| Formula | Space group | Method | Result |
|---|---|---|---|
| Sc<sub>3</sub>InB<sub>4</sub> | #47 | DFT (PBEsol) | unit cell volume 100.4 Å³; number of formula units Z 1 |
| Rb4Hf4Ge3O16 | P-4 | r2SCANh | cell volume V (Z = 1) 574.0 Å³ |
| CsLi2NdAs2 | #164 | vdW-DF-cx | volume of the unit cell (Z = 1) 154.8 Å³ |
| Zn<sub>6</sub>SeS<sub>5</sub> | #157 | DFT (PBEsol) | cell volume V 237.0 Å³; number of formula units Z 1 |
| As (arsenic) | #164 | optPBE-vdW | volume of the conventional unit cell (2 atoms) 53.52 Å³ |
| Cs<sub>2</sub>ThPbSeS<sub>3</sub> | #6 | DFT (PBEsol) | unit cell volume (Z = 1) 255.1 Å³; volume per atom 31.89 Å³ |
| Mn<sub>2</sub>SiGe | #4 | CHGNet 0.3.0 (machine-learned potential) | volume of the unit cell 98.59 Å³; number of formula units Z 2; volume per atom 12.32 Å³ |
| WTaGe<sub>2</sub>Si<sub>2</sub> | #123 | MACE-MPA-0 (machine-learned potential) | conventional cell volume (6 atoms) 89.00 Å³ |
| ScRuP | #62 | r2SCAN+rVV10 | unit cell volume (12 atoms) 179.2 Å³ |
| Zr<sub>3</sub>C<sub>4</sub> | #71 | DFT (PBEsol) | volume of the conventional unit cell 166.4 Å³; number of atoms in the cell 14 |
| Y6O3N2 | C2/m | HSE06 hybrid DFT | volume of the conventional unit cell (22 atoms) 343.0 Å³; volume per atom 15.59 Å³ |
| TaMo3N4 | P-6m2 | DFT (PBEsol) | conventional cell volume (8 atoms) 80.14 Å³ |
| AuScS<sub>2</sub> | #166 | r2SCAN meta-GGA | volume of the conventional unit cell (hexagonal axes) 272.9 Å³; number of formula units Z 3 |
| CaMg<sub>2</sub>Hg<sub>6</sub> | #164 | DFT (PBEsol) | unit cell volume (Z = 1) 203.0 Å³ |
| RhAsS | #198 | r2SCANh | cell volume V (12 atoms) 193.9 Å³; volume per atom 16.16 Å³ |
| CsC | #62 | DFT (PBEsol) | unit cell volume 478.0 Å³; number of formula units Z 8; volume per atom 29.87 Å³ |
| Hf2CoZnGe2 | P3m1 | r2SCAN meta-GGA | volume of the conventional unit cell (6 atoms) 95.59 Å³ |
| Ta6TiVCo4 | Amm2 | PET-OMat-S (machine-learned potential) | conventional cell volume (Z = 2) 362.5 Å³ |
| WTiSe<sub>3</sub>Te | #156 | rVV10 | unit cell volume 278.1 Å³; number of atoms in the cell 12; volume per atom 23.17 Å³ |
| chalcopyrite AuInTe<sub>2</sub> | - | MS1 | volume of the conventional unit cell 523.4 Å³; number of atoms in the cell 16; volume per atom 32.72 Å³ |
| ReTe<sub>2</sub> (rhenium ditelluride) | #205 | rev-vdW-DF2 | unit cell volume 279.4 Å³; number of formula units Z 4 |
| 3C-SiC | F-43m | LAK | volume of the conventional unit cell (8 atoms) 83.22 Å³; volume per atom 10.40 Å³ |
| B3 magnesium telluride | - | SCAN | volume of the unit cell 268.4 Å³; number of formula units Z 4 |
| C40 tungsten disilicide | - | r2SCAN+rVV10 | conventional cell volume (9 atoms) 119.5 Å³ |